Computed values

When the La$_{Al}$-V$_{Al}$ associate in corundum (alumina) is calculated with r2SCAN (remark: La_Al–v_Al(+2) can rearrange into a lower defect; the host may rearrange around La_Al–v_Al(+2); La_Al–v_Al can rearrange into a lower defect; the host may rearrange around v_Al(+1); v_Al can rearrange into a lower defect), the binding energy (positive if they attract) (La_Al(+1) + v_Al(+1) → La_Al–v_Al(+2)) is 1.24 eV. We ran r2SCAN on MgZr$_{4}$In (Cmmm) and found that its interband ε2 (0.5 eV) is 69, its interband ε2 (0.75 eV) is 38, its interband ε2 (1 eV) is 32, its interband ε2 (1.25 eV) is 32, its interband ε2 (1.5 eV) is 30 and its interband ε2 (2 eV) is 22. When the I$\bar{4}$2d cadmium silicon arsenide (110)/Pnma strontium zinc oxide (101) interface is calculated with r2SCAN+rVV10 with HSE06 band edges, the valence offset (film less substrate) is 1.30 eV and the conduction offset (film less substrate) is -1.10 eV. We ran r2SCAN on Au$_{5}$In$_{2}$Ga (P1) and found that its field gradient Vzz (Ga) is -7.16 ×10²¹ V/m², its field gradient's asymmetry (Ga) is 0.07, its quadrupole coupling size (Ga) is 29.6 MHz and its highest NQR line (Ga) is 14.8 MHz. We ran PBEsol on LiZn$_{2}$AlSe$_{4}$ (I$\bar{4}$) and found that its static dielectric constant is 8.9. We ran r2SCAN on BaMn$_{2}$As$_{2}$ (barium manganese arsenide) (I4/mmm) (absolute temperature 300 K) and found that its lattice thermal conductivity within one 100 nm grain (a) is 3.6 W/(m K), its lattice thermal conductivity within one 100 nm grain (b) is 3.6 W/(m K) and its lattice thermal conductivity within one 100 nm grain (c) is 1.7 W/(m K). When the As 3d5/2 core level of monoclinic As2Se3 (P21/c) is calculated with HSE06, the binding energy from the valence band top is 41.08 eV. When the I4/m barium calcium tungstate (112)/F$\bar{4}$3m indium antimonide (110) interface is calculated with r2SCAN+rVV10 with HSE06 band edges, the valence offset (film less substrate) is -3.19 eV and the conduction offset (film less substrate) is 0.969 eV. When Sr2PtAuN (P4/mmm) is calculated with PBEsol, the lowest optical phonon at the zone centre (negative if imaginary) is 37.77 cm⁻¹, the resistivity from phonons at 300 K (in the basal plane) is 18.76 μΩ cm, the resistivity from phonons at 300 K (along c) is 5.495 μΩ cm, the electron-phonon coupling constant λ is 0.194 and the electrons' mean free path at 300 K is 15.59 nm. When TiOsGe (Ima2) is calculated with r2SCAN, the elongation of the equilibrium shape is 1.01, the flatness of the equilibrium shape is 1.11, the share of the equilibrium shape on its main form of face is 38.3 %, the mean surface energy of the equilibrium shape is 2.00 J/m², the formation energy of a 5 nm particle is -0.338 eV per atom and the sphericity of the equilibrium shape is 0.94. When Zr on La's site in LaHPo (P-6m2) is calculated with HSE06, the transition level above valence band (+1/0) is 2.21 eV and the transition level below conduction band (+1/0) is 0.03 eV. We ran r2SCAN on C14 HfFe$_{2}$ and found that its mean interband ε2 from 800 to 2500 nm is 38.